compound & space group & system & method & remark & energy relative to the Cm order with 46% unlike pairs [meV/atom] \\
\hline
Mg$_2$CuInSe$_4$ & #1 & Cm ordered phase, 54% dissimilar pairs & HSE06 & doubtful: it includes the strain energy of another functional's geometry & 17.09 \\